DFT-r2SCAN gives Sr3Sc2O7 (I4/mmm) (-0.75% biaxial strain in the (001) plane) a lattice strain perpendicular to the (001) planes of 0.427 %. DFT-r2SCAN gives Cu3SbSe4 (I-42m) an electron–phonon coupling constant λ of 0.21, a share of the total EPC constant due to the three lowest-frequency phonon branches of 18 %, a superconducting transition temperature of 0.00 K, a superconducting critical temperature Tc (anisotropic calculation) of 0.00 K, a phonon-enhanced Sommerfeld coefficient of 5.4 mJ/(K² mol of formula units) and a D(EF) including both spins of 0.24 per eV per atom.